Calculated properties

Mg2SiO4 (Fd-3m) by PBE+U => conventional cell volume 546.3 Å³, number of formula units Z 8, volume per atom 9.756 Å³
lanthanum zirconium oxide (La₂Zr₂O₇) (Fd3̄m) by r2SCAN+rVV10 => conventional cell volume (Z = 8) 1255 Å³
beryllium difluoride (BeF₂) (R3̄m) by r2SCAN+rVV10 => conventional cell volume (hexagonal axes) 2097 Å³, number of atoms in the cell 108
CaZn (Pm3̄m) by r2SCAN+rVV10 => conventional cell volume (Z = 1) 47.95 Å³
Fr₂NaAlCl₆ (Fm3̄m) by PET-MAD-S 1.6 (machine-learned potential) => conventional cell volume 1116 Å³, number of atoms in the cell 40
YWN₃ (Cmcm) by DFT (r2SCAN) => conventional cell volume (20 atoms) 272.6 Å³
CuCoP (P-62m) by SevenNet-l3i5 (machine-learned potential) (remark: doubtful: it relaxed to a cell whose proportions differ from the given one's by over 8%) => conventional cell volume (9 atoms) 104.4 Å³
Hf₅Bi (P6̄2m) by DFT (r2SCAN) => conventional cell volume 135.3 Å³, number of atoms in the cell 6
Cd₂MgS₃ (I4̄m2) by DFT-PBEsol => conventional cell volume 288.1 Å³, number of formula units Z 2, volume per atom 24.01 Å³
AgCuO₂ (I4₁/a) by r2SCAN+U => conventional cell volume (32 atoms) 372.2 Å³
Cr4MnSi3 (I4/mcm) by DFT-PBE => conventional cell volume 390.1 Å³, number of formula units Z 4
ZrAuAl (Imma) by DFT-PBEsol => conventional cell volume (12 atoms) 211.4 Å³
AlB2-type NbB2 (P6/mmm) by r2SCAN-L => conventional cell volume (3 atoms) 27.78 Å³
plumbous sulfate (PbSO₄) (I4₁/a) by DFT (r2SCAN) => conventional cell volume 317.8 Å³, number of atoms in the cell 24, volume per atom 13.24 Å³
zinc-blende InSb (F-43m) by DFT-PBEsol => conventional cell volume (Z = 4) 276.2 Å³
SrMg₂Sn₂ (I4/mmm) by HISS => conventional cell volume 290.9 Å³, number of atoms in the cell 10
MgZnO2 (Cmmm) by DFT (r2SCAN) => conventional cell volume 197.3 Å³, number of formula units Z 4
V3Ni (Pm-3n) by SevenNet-l3i5 (machine-learned potential) => conventional cell volume (Z = 2) 102.7 Å³
RhNi₃Ag₂ (P1) by DFT-PBEsol => conventional cell volume 78.53 Å³, number of atoms in the cell 6
NiHI (P6₃/mmc) by PET-OMat-S (machine-learned potential) => conventional cell volume (6 atoms) 107.0 Å³, volume per atom 17.84 Å³
PdAuGa₂ (P4/mmm) by mBEEF => conventional cell volume 61.17 Å³, number of formula units Z 1, volume per atom 15.29 Å³
Cs₂TlCl₅ (I4mm) by DFT-PBEsol => conventional cell volume (16 atoms) 572.0 Å³
Sr₂Al₃GaS₄Se₄ (Pm) by r2SCAN+D4 => conventional cell volume (14 atoms) 350.5 Å³
BAl₂PAs₂ (Immm) by DFT-PBEsol => conventional cell volume 187.1 Å³, number of formula units Z 2, volume per atom 15.59 Å³
Cs2LiYSb2 (P-4m2) by DFT (r2SCAN) => conventional cell volume (Z = 1) 234.4 Å³, volume per atom 39.06 Å³
Ga₃SbN₄ (P4̄3m) by GFN1-xTB (tight binding) => conventional cell volume 108.6 Å³, number of atoms in the cell 8, volume per atom 13.58 Å³
bismuth antimonide (BiSb) (Fm3̄m) by MS2 => conventional cell volume 247.3 Å³, number of atoms in the cell 8
Ag₂BrCl (Cmmm) by DFT-PBEsol => conventional cell volume 454.6 Å³, number of formula units Z 4, volume per atom 28.41 Å³
Sc₄InN₅ (I4/m) by DFT (r2SCAN) => conventional cell volume 234.3 Å³, number of atoms in the cell 20
SnMgGe₂N₄ (Cm) by DFT-PBEsol => conventional cell volume (Z = 2) 213.2 Å³
KCaAs (F4̄3m) by hybrid DFT (HSE06) => conventional cell volume 397.1 Å³, number of atoms in the cell 12, volume per atom 33.09 Å³
W₂BeB₂ (Immm) by DFT (r2SCAN) => conventional cell volume 98.20 Å³, number of atoms in the cell 10